First-principles data

At the r²SCAN level, Au2K3CsH6 in P-3m1 shows a hole mass (in the ab plane) of 2.0 m_e and a hole mass (along c) of 2.9 m_e. According to HSEsol, neutral Se on the Te site (SeTe) in ordered ScTe0.25Se0.75 in Pmmm (32-site supercell) has a density of states within about 0.4 eV of the Fermi level of 0.508 states/eV per atom. According to r²SCAN, NiCrSi2 in P-3m1 has a volume of 11.8 Å³ per atom. According to r²SCAN, ScNiPt4Ga2 in P4/mmm has a states at the Fermi level of 0.36 per eV per atom. At the r2SCAN+rVV10 shifted to the HSE06 gap level, C5H5NS in P2_1/c shows a refractive index at 589 nm (nearly perpendicular to the bc plane) of 1.70, a refractive index at 589 nm (along b) of 2.21 and a refractive index at 589 nm (at 7° from c) of 2.35. At the HSE06 with spin–orbit coupling level, negative charge carriers (e⁻) in β-KSiH3 shows a highest power factor over relaxation time (300 K) of 13 ×10¹⁰ W/(m K² s), a highest power factor over relaxation time (600 K) of 35 ×10¹⁰ W/(m K² s) and a highest power factor over relaxation time (900 K) of 55 ×10¹⁰ W/(m K² s). According to r²SCAN, CaSrK2F6 in P2_1/c has a distance to the next valence band of 0.00 eV. According to r2SCAN+rVV10, C2H4BrN3 in P2_1/c has a mean Bader charge (C) of 1.13 e, a mean Bader charge (H) of 0.37 e, a mean Bader charge (N) of -0.99 e and a mean Bader charge (Br) of -0.75 e.